compound & space group & method & result \\
\hline
tetragonal Mg2Pd5Bi & I4/mmm & r²SCAN & conventional cell volume (Z = 2) 263.0 Å³ \\
tetragonal InAl4N2As3 & I-4m2 & r²SCAN & unit cell volume (20 atoms) 353.7 Å³; volume per atom 17.69 Å³ \\